Calculated properties

compound & space group & method & remark & result \\
\hline
OsTe2 & Pnnm & HSE06 & - & theoretical minimum direct band gap 1.58 eV \\
rhombohedral SnNb$_{2}$O$_{6}$ & R3m & HSE06 & - & theoretical minimum direct band gap 3.03 eV \\
rhombohedral TlPaO$_{4}$ & R$\bar{3}$m & HSE06 & - & theoretical minimum direct band gap 3.44 eV \\
orthorhombic TiNF & Pmmn & HSE06 & - & theoretical minimum direct band gap 1.72 eV; calculated density 3.54 g cm⁻³ \\
tetragonal TlCu$_{2}$VS$_{4}$ & I$\bar{4}$ & HSE06 & - & theoretical minimum direct band gap 1.95 eV \\
cubic Na$_{3}$PO$_{4}$ & P$\bar{4}$3m & HSE06 & - & theoretical minimum direct band gap 5.41 eV \\
CsSrTeCl & P4/nmm & HSE06 & - & theoretical minimum direct band gap 2.84 eV \\
orthorhombic Rb$_{2}$Si$_{3}$B$_{2}$O$_{10}$ & I2$_{1}$2$_{1}$2$_{1}$ & HSE06 & - & theoretical minimum direct band gap 6.73 eV \\
KYS2 & R3m & HSE06 & - & theoretical minimum direct band gap 4.17 eV; calculated density 3.06 g cm⁻³; energy relative to competing phases 27 meV/atom \\
orthorhombic Mg$_{2}$PoTe & Pbam & HSE06 & - & theoretical minimum direct band gap 2.54 eV \\
Li2BeSiS4 & I-4 & HSE06 & - & theoretical minimum direct band gap 4.23 eV; calculated density 2.10 g cm⁻³ \\
monoclinic Cu$_{2}$Al$_{2}$SeS$_{3}$ & C2 & HSE06 & - & theoretical minimum direct band gap 2.88 eV \\
trigonal NaGa$_{3}$O$_{2}$F$_{6}$ & P$\bar{3}$m1 & r2SCAN0 & - & theoretical minimum direct band gap 7.64 eV; calculated density 4.25 g cm⁻³; energy relative to competing phases 49 meV/atom \\
hexagonal MoSi$_{2}$N$_{4}$ & P$\bar{6}$m2 & HSE06 & - & theoretical minimum direct band gap 2.59 eV; calculated density 4.13 g cm⁻³ \\
trigonal Sc$_{2}$WO$_{6}$ & P$\bar{3}$1m & r²SCAN & - & theoretical minimum direct band gap 2.81 eV \\
monoclinic LiMnSi$_{2}$O$_{6}$ & C2/c & r2SCAN+U & - & theoretical minimum direct band gap 1.88 eV \\
Ca4TiN4 & P-1 & HSE06 & - & theoretical minimum direct band gap 2.63 eV; calculated density 3.12 g cm⁻³; energy relative to competing phases -52 meV/atom \\
monoclinic Cs$_{2}$SO$_{4}$ & C2/m & PBE & - & theoretical minimum direct band gap 4.42 eV \\
monoclinic Na$_{2}$SnSeS$_{2}$ & Cc & HSE06 & - & theoretical minimum direct band gap 2.51 eV \\
orthorhombic SrBi$_{2}$O$_{3}$(TeO$_{3}$) & Cmc2$_{1}$ & HSE06 & - & theoretical minimum direct band gap 3.90 eV \\
rhombohedral TlTmSe$_{2}$ & R$\bar{3}$m & HSE06 & 4f levels left out & theoretical minimum direct band gap 2.57 eV \\
monoclinic Sr$_{2}$TiSnO$_{6}$ & P2$_{1}$/c & HSE06 & - & theoretical minimum direct band gap 4.76 eV \\
AgAlWO5 & Cc & HSE06 & - & theoretical minimum direct band gap 3.69 eV \\
triclinic Os$_{3}$Ga$_{2}$Ge$_{3}$ & P$\bar{1}$ & HSE06 & - & theoretical minimum direct band gap 0.70 eV \\